Calculated properties

According to r2SCAN+rVV10, Ca2GaGeP [P21/m] has a magnitude of e²qQ/h at the Ge site of 13.5 MHz, a maximum germanium nuclear quadrupole resonance (NQR) frequency of 2.25 MHz, a Vzz(P) of 4.96 ×10²¹ V/m² and an EFG asymmetry parameter η at the P site of 0.86.

According to r2SCAN meta-GGA, hexagonal IrPtRhY₃Zn₃ [P6̄] has a magnitude of e²qQ/h at the Zn site of 6.56 MHz and a maximum zinc nuclear quadrupole resonance (NQR) frequency of 1.86 MHz.

According to r2SCAN+U, orthorhombic BaLa₂NiO₅ [Immm] has a magnitude of e²qQ/h at the La site of 61.2 MHz, a maximum lanthanum nuclear quadrupole resonance (NQR) frequency of 12.9 MHz, a Vzz(Ni) of -10.4 ×10²¹ V/m², an EFG asymmetry parameter η at the Ni site of 0.07, a magnitude of e²qQ/h at the Ni site of 40.6 MHz and a maximum nickel nuclear quadrupole resonance (NQR) frequency of 20.3 MHz.

At the r2SCAN meta-GGA level, rhombohedral DyO₂Rb [R3̄m] shows a magnitude of e²qQ/h at the O site of 0.137 MHz and a maximum oxygen nuclear quadrupole resonance (NQR) frequency of 0.041 MHz.

According to r2SCAN meta-GGA, orthorhombic Co₂HfZnZr [Imm2] has a magnitude of e²qQ/h at the Zr site of 8.80 MHz, a maximum zirconium nuclear quadrupole resonance (NQR) frequency of 2.45 MHz, a Vzz(Co) of -1.22 ×10²¹ V/m², an EFG asymmetry parameter η at the Co site of 0.73, a magnitude of e²qQ/h at the Co site of 12.4 MHz and a maximum cobalt nuclear quadrupole resonance (NQR) frequency of 2.51 MHz.

According to r2SCAN+U, orthorhombic CoCsF₆Rh [Imma] has a magnitude of e²qQ/h at the Co site of 98.2 MHz, a maximum cobalt nuclear quadrupole resonance (NQR) frequency of 21.0 MHz, a Vzz(Rh) of 5.92 ×10²¹ V/m² and an EFG asymmetry parameter η at the Rh site of 0.02.

According to r2SCAN meta-GGA, orthorhombic CaCuLa [Cmcm] has a magnitude of e²qQ/h at the La site of 39.4 MHz, a maximum lanthanum nuclear quadrupole resonance (NQR) frequency of 8.44 MHz, a Vzz(Cu) of 5.47 ×10²¹ V/m², an EFG asymmetry parameter η at the Cu site of 0.20, a magnitude of e²qQ/h at the Cu site of 29.1 MHz and a maximum copper nuclear quadrupole resonance (NQR) frequency of 14.7 MHz.

At the r2SCAN+rVV10 level, Cs2GeSiTe4 [Fddd] shows a magnitude of e²qQ/h at the Ge site of 4.81 MHz, a maximum germanium nuclear quadrupole resonance (NQR) frequency of 0.784 MHz, a Vzz(Si) of -0.79 ×10²¹ V/m², an EFG asymmetry parameter η at the Si site of 0.28, a Vzz(Te) of -35.5 ×10²¹ V/m² and an EFG asymmetry parameter η at the Te site of 0.98.

At the r2SCAN meta-GGA level, tetragonal Bi₂Ti₄Zn [I4/mcm] shows a magnitude of e²qQ/h at the Zn site of 11.8 MHz, a maximum zinc nuclear quadrupole resonance (NQR) frequency of 3.55 MHz, a Vzz(Bi) of -8.89 ×10²¹ V/m², an EFG asymmetry parameter η at the Bi site of 0.84, a magnitude of e²qQ/h at the Bi site of 90.7 MHz and a maximum bismuth nuclear quadrupole resonance (NQR) frequency of 14.2 MHz.

At the r2SCAN meta-GGA level, monoclinic HfP₄ScY₂ [P2/m] shows a magnitude of e²qQ/h at the Hf site of 219 MHz and a maximum hafnium nuclear quadrupole resonance (NQR) frequency of 43.6 MHz.

At the r2SCAN meta-GGA level, SrPt2Al [Pnma] shows a magnitude of e²qQ/h at the Al site of 5.01 MHz and a maximum aluminum nuclear quadrupole resonance (NQR) frequency of 1.46 MHz.

According to r2SCAN meta-GGA, monoclinic CsMgO₄V [P2₁/m] has a magnitude of e²qQ/h at the Mg site of 7.17 MHz, a maximum magnesium nuclear quadrupole resonance (NQR) frequency of 2.08 MHz, a Vzz(V) of 4.85 ×10²¹ V/m², an EFG asymmetry parameter η at the V site of 0.19, a magnitude of e²qQ/h at the V site of 6.09 MHz and a maximum vanadium nuclear quadrupole resonance (NQR) frequency of 1.30 MHz.

According to r2SCAN meta-GGA, tetragonal Pd₂RuY₃ [P4/mmm] has a magnitude of e²qQ/h at the Pd site of 27.7 MHz and a maximum palladium nuclear quadrupole resonance (NQR) frequency of 8.30 MHz.

At the r2SCAN+rVV10 level, C14H14Cl2N2O4Zn [C2/c] shows a magnitude of e²qQ/h at the Zn site of 5.67 MHz, a maximum zinc nuclear quadrupole resonance (NQR) frequency of 1.66 MHz, a Vzz(Cl) of 10.1 ×10²¹ V/m², an EFG asymmetry parameter η at the Cl site of 0.36, a magnitude of e²qQ/h at the Cl site of 20.0 MHz and a maximum chlorine nuclear quadrupole resonance (NQR) frequency of 10.2 MHz.

According to r2SCAN+U+rVV10, monoclinic Cl₄CsNiRb [P2₁/m] has a magnitude of e²qQ/h at the Rb site of 8.77 MHz, a maximum rubidium nuclear quadrupole resonance (NQR) frequency of 5.01 MHz, a Vzz(Ni) of 4.40 ×10²¹ V/m², an EFG asymmetry parameter η at the Ni site of 0.72, a magnitude of e²qQ/h at the Ni site of 17.2 MHz and a maximum nickel nuclear quadrupole resonance (NQR) frequency of 9.33 MHz.

At the r2SCAN+U+rVV10 level, KMnIn2Cl5 [Cmc21] shows a magnitude of e²qQ/h at the Mn site of 16.7 MHz and a maximum manganese nuclear quadrupole resonance (NQR) frequency of 4.48 MHz.

At the r2SCAN+U+rVV10 level, orthorhombic CrFO [Pmmn] shows a magnitude of e²qQ/h at the O site of 1.18 MHz, a maximum oxygen nuclear quadrupole resonance (NQR) frequency of 0.314 MHz, a Vzz(F) of -7.47 ×10²¹ V/m² and an EFG asymmetry parameter η at the F site of 0.76.

According to r2SCAN meta-GGA, monoclinic CuInMg₃ [C2/m] has a magnitude of e²qQ/h at the In site of 50.4 MHz and a maximum indium nuclear quadrupole resonance (NQR) frequency of 8.17 MHz.

At the r2SCAN+rVV10 level, monoclinic BaNiTe₃Y [C2/m] shows a magnitude of e²qQ/h at the Ni site of 47.1 MHz and a maximum nickel nuclear quadrupole resonance (NQR) frequency of 23.6 MHz.

At the r2SCAN meta-GGA level, monoclinic Ba₂GaPd₂ [C2/c] shows a magnitude of e²qQ/h at the Pd site of 193 MHz, a maximum palladium nuclear quadrupole resonance (NQR) frequency of 56.3 MHz, a Vzz(Ga) of -2.66 ×10²¹ V/m², an EFG asymmetry parameter η at the Ga site of 0.30, a magnitude of e²qQ/h at the Ga site of 11.0 MHz and a maximum gallium nuclear quadrupole resonance (NQR) frequency of 5.59 MHz.

At the r2SCAN meta-GGA level, monoclinic CuMnPd₃ [C2/c] shows a magnitude of e²qQ/h at the Cu site of 9.96 MHz and a maximum copper nuclear quadrupole resonance (NQR) frequency of 4.99 MHz.

At the r2SCAN meta-GGA level, rhombohedral CaHf₂Zn₉ [R3̄m] shows a magnitude of e²qQ/h at the Hf site of 959 MHz and a maximum hafnium nuclear quadrupole resonance (NQR) frequency of 206 MHz.

At the r2SCAN meta-GGA level, orthorhombic Au₃BiGa₂ [Pmmn] shows a magnitude of e²qQ/h at the Bi site of 288 MHz and a maximum bismuth nuclear quadrupole resonance (NQR) frequency of 47.8 MHz.

According to r2SCAN meta-GGA, orthorhombic AlCaGa₂ [Cmcm] has a magnitude of e²qQ/h at the Ga site of 12.6 MHz, a maximum gallium nuclear quadrupole resonance (NQR) frequency of 6.64 MHz, a Vzz(Al) of 0.44 ×10²¹ V/m², an EFG asymmetry parameter η at the Al site of 0.88, a magnitude of e²qQ/h at the Al site of 1.56 MHz and a maximum aluminum nuclear quadrupole resonance (NQR) frequency of 0.420 MHz.

At the r2SCAN meta-GGA level, rhombohedral BaCuIrZn [R3m] shows a magnitude of e²qQ/h at the Cu site of 38.0 MHz, a maximum copper nuclear quadrupole resonance (NQR) frequency of 19.0 MHz, a Vzz(Zn) of 10.2 ×10²¹ V/m², an EFG asymmetry parameter η at the Zn site of 0.00, a magnitude of e²qQ/h at the Zn site of 30.1 MHz and a maximum zinc nuclear quadrupole resonance (NQR) frequency of 9.04 MHz.

At the r2SCAN meta-GGA level, hexagonal Cu₃Pd₂Sr [P6/mmm] shows a magnitude of e²qQ/h at the Pd site of 96.4 MHz, a maximum palladium nuclear quadrupole resonance (NQR) frequency of 28.9 MHz, a Vzz(Cu) of 5.20 ×10²¹ V/m², an EFG asymmetry parameter η at the Cu site of 0.34, a magnitude of e²qQ/h at the Cu site of 27.6 MHz and a maximum copper nuclear quadrupole resonance (NQR) frequency of 14.1 MHz.

At the r2SCAN meta-GGA level, tetragonal As₂ScTi₂Zr [I4mm] shows a magnitude of e²qQ/h at the Zr site of 25.6 MHz, a maximum zirconium nuclear quadrupole resonance (NQR) frequency of 7.68 MHz, a Vzz(Ti) of -2.35 ×10²¹ V/m², an EFG asymmetry parameter η at the Ti site of 0.66, a magnitude of e²qQ/h at the Ti site of 14.0 MHz and a maximum titanium nuclear quadrupole resonance (NQR) frequency of 2.86 MHz.

According to r2SCAN+rVV10, rhombohedral ordered Cs₀.₅K₀.₅Cl [R3̄m] has a magnitude of e²qQ/h at the K site of 1.06 MHz, a maximum potassium nuclear quadrupole resonance (NQR) frequency of 0.531 MHz, a Vzz(Cl) of -0.067 ×10²¹ V/m², an EFG asymmetry parameter η at the Cl site of 0.00, a magnitude of e²qQ/h at the Cl site of 0.133 MHz and a maximum chlorine nuclear quadrupole resonance (NQR) frequency of 0.066 MHz.

At the r2SCAN meta-GGA level, orthorhombic AlCaLaRh₂ [Imm2] shows a magnitude of e²qQ/h at the Al site of 13.9 MHz and a maximum aluminum nuclear quadrupole resonance (NQR) frequency of 4.05 MHz.

According to r2SCAN+U+rVV10, monoclinic Cl₆LiMnSr [C2] has a magnitude of e²qQ/h at the Sr site of 19.2 MHz, a maximum strontium nuclear quadrupole resonance (NQR) frequency of 3.12 MHz, a Vzz(Mn) of -4.25 ×10²¹ V/m², an EFG asymmetry parameter η at the Mn site of 0.04, a magnitude of e²qQ/h at the Mn site of 33.9 MHz and a maximum manganese nuclear quadrupole resonance (NQR) frequency of 10.2 MHz.

According to r2SCAN meta-GGA, tetragonal HfNbPtTi [P4mm] has a magnitude of e²qQ/h at the Ti site of 8.30 MHz, a maximum titanium nuclear quadrupole resonance (NQR) frequency of 1.78 MHz, a Vzz(Nb) of 8.00 ×10²¹ V/m², an EFG asymmetry parameter η at the Nb site of 0.00, a magnitude of e²qQ/h at the Nb site of 61.9 MHz and a maximum niobium nuclear quadrupole resonance (NQR) frequency of 10.3 MHz.

According to r2SCAN meta-GGA, tetragonal Rh₉Ti₂Zn [P4/mmm] has a magnitude of e²qQ/h at the Zn site of 2.75 MHz and a maximum zinc nuclear quadrupole resonance (NQR) frequency of 0.825 MHz.